{"compound": "Ba2MnZrSe5", "space_group": "#36", "method": "r2SCAN+rVV10", "Zr quadrupolar coupling constant CQ (absolute value) [MHz]": 33.3, "highest ν_NQR(Zr) [MHz]": 9.75}
{"compound": "TiPt3Cu2", "space_group": "Cmmm", "method": "r2SCAN meta-GGA", "Cu quadrupolar coupling constant CQ (absolute value) [MHz]": 8.90, "highest ν_NQR(Cu) [MHz]": 4.48}
{"compound": "SrBiNpO6", "space_group": "#163", "method": "r2SCAN meta-GGA", "Bi quadrupolar coupling constant CQ (absolute value) [MHz]": 25.1, "highest ν_NQR(Bi) [MHz]": 4.18, "EFG tensor eigenvalue Vzz for Np [×10²¹ V/m²]": 24.4, "EFG asymmetry (Np)": 0.00, "EFG tensor eigenvalue Vzz for O [×10²¹ V/m²]": 3.33, "EFG asymmetry (O)": 0.83}
{"compound": "Ca2NiIr4Ge3", "space_group": "P-4m2", "method": "r2SCAN meta-GGA", "Ni quadrupolar coupling constant CQ (absolute value) [MHz]": 4.96, "highest ν_NQR(Ni) [MHz]": 2.48}